First-principles data

r2SCAN meta-GGA run on SnP (I4mm) finished: clean-limit coherence length (r2SCAN) = 8683 nm, clean-limit London penetration depth (r2SCAN) = 31 nm, λ⟨ω²⟩ (r2SCAN) = 189 meV², Allen-Dynes logarithmic average frequency ωln calculated with the r2SCAN functional = 18.0 meV